Q: What does r²SCAN give for Pt$_2$SbAs in P3m1, no. 156?
A: The principal EFG component V$_{zz}$ at the Sb site is 11.0 ×10²¹ V/m², the electric field gradient asymmetry η at the antimony nucleus is 0.00, the magnitude of e²qQ/h at the Sb site is 144 MHz, the highest zero-field quadrupole resonance frequency of the Sb nuclei is 43.3 MHz, the principal EFG component V$_{zz}$ at the As site is 11.4 ×10²¹ V/m² and the electric field gradient asymmetry η at the arsenic nucleus is 0.00.

Q: What does r²SCAN give for α′-Ag$_3$In?
A: The principal EFG component V$_{zz}$ at the Ag site is -2.98 ×10²¹ V/m², the electric field gradient asymmetry η at the silver nucleus is 0.00 and the principal EFG component V$_{zz}$ at the In site is 0.00 ×10²¹ V/m².

Task: estimate the r²SCAN result for Ac2SiO4(CO3) in P-1.
Answer: principal EFG component V$_{zz}$ at the Si site 1.60 ×10²¹ V/m², electric field gradient asymmetry η at the silicon nucleus 0.84, principal EFG component V$_{zz}$ at the C site 3.05 ×10²¹ V/m² and electric field gradient asymmetry η at the carbon nucleus 0.06

Task: estimate the r²SCAN result for Ca$_2$Ir$_2$Si$_2$C in C2/m, no. 12.
Answer: principal EFG component V$_{zz}$ at the C site -4.10 ×10²¹ V/m² and electric field gradient asymmetry η at the carbon nucleus 0.38

Q: What does r²SCAN give for Sr$_5$(PO$_4$)$_3$(OH) in P6$_3$, no. 173?
A: The principal EFG component V$_{zz}$ at the H site is 4.57 ×10²¹ V/m², the electric field gradient asymmetry η at the hydrogen nucleus is 0.00, the magnitude of e²qQ/h at the H site is 0.316 MHz, the highest zero-field quadrupole resonance frequency of the H nuclei is 0.237 MHz, the principal EFG component V$_{zz}$ at the P site is -0.31 ×10²¹ V/m² and the electric field gradient asymmetry η at the phosphorus nucleus is 0.99.

Task: estimate the r²SCAN result for AgZn3Ga3 in P63/m.
Answer: principal EFG component V$_{zz}$ at the Ga site -1.39 ×10²¹ V/m², electric field gradient asymmetry η at the gallium nucleus 0.46, magnitude of e²qQ/h at the Ga site 5.74 MHz and highest zero-field quadrupole resonance frequency of the Ga nuclei 2.97 MHz

Q: What does r²SCAN give for Na2MgPb in P63/mmc?
A: The principal EFG component V$_{zz}$ at the Na site is -0.33 ×10²¹ V/m², the electric field gradient asymmetry η at the sodium nucleus is 0.00, the magnitude of e²qQ/h at the Na site is 0.835 MHz, the highest zero-field quadrupole resonance frequency of the Na nuclei is 0.418 MHz, the principal EFG component V$_{zz}$ at the Mg site is 2.61 ×10²¹ V/m² and the electric field gradient asymmetry η at the magnesium nucleus is 0.00.

Task: estimate the r²SCAN result for SrFe$_2$AsN in Cmcm, no. 63.
Answer: principal EFG component V$_{zz}$ at the Sr site 4.42 ×10²¹ V/m², electric field gradient asymmetry η at the strontium nucleus 0.55, magnitude of e²qQ/h at the Sr site 32.6 MHz, highest zero-field quadrupole resonance frequency of the Sr nuclei 5.29 MHz, principal EFG component V$_{zz}$ at the Fe site -2.79 ×10²¹ V/m² and electric field gradient asymmetry η at the iron nucleus 0.55